NaLiCO3 in P1, (011) surface, ending in Na over O, from the bulk band edges by DFT-HSE06 -> E$_{vac}$ − E$_{VBM}$ 6.0 eV
BeHgS$_2$ in Pna2$_1$, (110) face, outermost layer HgS, subsurface HgS, from the bulk band edges by DFT-HSE06 -> E$_{vac}$ − E$_{VBM}$ 6.4 eV
Gd2Ge2O7 in C2/m, (110) surface, 11.1 Å film by DFT-HSE06 -> E$_{vac}$ − E$_{VBM}$ 7.4 eV
SnZn$_2$SiAs$_4$ in I-42m, (101) face, outermost layer Sn, subsurface As, from the bulk band edges by DFT-HSE06 -> E$_{vac}$ − E$_{VBM}$ 4.7 eV